First-principles data

When Sc₂CoRh₃Sn₂ in Fmmm ([100] axis strained by +3%, remaining dimensions unchanged) is calculated with DFT-PBEsol, the calculated band-gap energy is 0.00 eV.